Calculated properties

Y₂Pd₃AlSi₄ (P4̄m2, No. 115) | r2SCAN meta-GGA | DOS(E_F) 0.26 per eV per atom
MgZrPt₆ (P4/mmm, No. 123) | r2SCAN meta-GGA | DOS(E_F) 0.68 per eV per atom